Calculated properties

When SbTeSe [P-1] is calculated with DFT-LDA, the calculated band gap is 0.00 eV.

We ran r2SCAN+rVV10 on KLi2Np3S8 [R3m] and found that its magnetic moment is 0.57 μB per atom.

We ran DFT (PBEsol) on CdBe3S3Se [Pmm2] and found that its bulk modulus is 82 GPa.

When NiIn2SnO6 [R3] is calculated with hybrid DFT (HSE06), the magnetic moment is 0.20 μB per atom.

When amorphous As23Se61Te16 is calculated with r2SCAN+rVV10 (remark: a learned potential made the glass), the density is 4.641 g/cm³, the Young's modulus is 15.022 GPa, the mean coordination is 2.260, the mean bond length is 2.469 Å and the formation energy is 0.022 eV/atom.

When PbZrO3 [P2_1/c] is calculated with hybrid DFT (HSE06), the formation energy is -2.52 eV per atom.

When BaSnO3 [Pnma] is calculated with r2SCAN shifted to the HSE06 gap, the refractive index at long wavelengths is 1.82, the electronic permittivity is 3.32, the refractive index at 589 nm is 1.86, the birefringence at long wavelengths is 0.044, the birefringence at 589 nm is 0.046 and the Abbe number is 31. As measured, BaSnO3 (Pm-3m) has an electronic permittivity of 3.3 (single crystal, 298 K, flux-grown). As measured, BaSnO3 (cubic perovskite, Pm-3m) has a refractive index of 2.2 (single crystal, at 400 nm).

We ran r2SCAN+rVV10 shifted to the HSE06 gap on AuCrTe2 [R-3m] and found that its refractive index at long wavelengths is 3.24, its electronic permittivity is 10.5, its refractive index at 589 nm is 3.80, its birefringence at long wavelengths is 0.308, its birefringence at 589 nm is 0.921 and its onset of direct absorption at 1 per μm is 1.61 eV.

When Co4CuAgAl4 [Pm] is calculated with HISS (remark: doubtful: the cell isn't fully relaxed), the density of states within about 0.4 eV of the Fermi level is 0.251 states/eV per atom, the spin polarisation near the Fermi level is -15.55 %, the largest spin moment on one atom is 1.977 μB and the energy of mixing from Co2AgAl2 and Co2CuAl2 in the R3m structure is 48.50 meV/atom.

We ran DFT (r2SCAN) on Sc2Co3Cu [R-3m] and found that its states at the Fermi level per eV per atom of its element (Sc 3d) is 0.58, its states at the Fermi level per eV per atom of its element (Co 3d) is 0.40 and its states at the Fermi level per eV per atom of its element (Cu 3d) is 0.10.

We ran r2SCAN+rVV10 on dhcp La [P63/mmc] and found that its density is 6.40 g/cm³, its energy above competing phases is 0 meV/atom and its cohesive energy is 4.23 eV/atom. As measured, La (P63/mmc) has a density of 6.15 g/cm³ (hexagonal) and a cohesive energy of 103 kcal/mol.

We ran hybrid DFT (HSE06) on CsAuSe [Cmcm] and found that its electronic permittivity is 4.33, its refractive index is 2.08, its birefringence is 0.429, its reflectance below the gap is 0.123 and its electronic polarisability is 13.1 Å³ per formula unit.